DFT results

When CaB<sub>2</sub>S<sub>4</sub> in Pbcn, no. 60 is calculated with hybrid DFT (HSE06), the calculated E<sub>gap</sub> is 3.02 eV.
We ran revM11 on chalcopyrite CdSiAs2 in I-42d and found that its calculated E<sub>gap</sub> is 5.27 eV. Experiment gives CdSiAs2 (I-42d) a band gap of 1.52 eV.
We ran r2SCAN+rVV10 on MnHgBr<sub>6</sub> in C2/m, no. 12 and found that its calculated E<sub>gap</sub> is 0.20 eV.
When a random alloy of In0.5La1.5O3 in Ia-3 is calculated with hybrid DFT (HSE06), the calculated E<sub>gap</sub> is 4.08 eV.
We ran hybrid DFT (HSE06) on BaTa4O6 in P4/mmm and found that its calculated E<sub>gap</sub> is 0.00 eV.
We ran hybrid DFT (HSE06) on C<sub>32</sub>H<sub>28</sub>CuN<sub>4</sub>O<sub>8</sub> in P-1, no. 2 and found that its calculated E<sub>gap</sub> is 2.10 eV.
When V<sub>2</sub>WTaGe<sub>2</sub> in P4mm, no. 99 is calculated with SCAN, the calculated E<sub>gap</sub> is 0.00 eV.
When BiNa<sub>2</sub>CsBr<sub>6</sub> in R3, no. 146 is calculated with hybrid DFT (HSE06), the calculated E<sub>gap</sub> is 4.39 eV.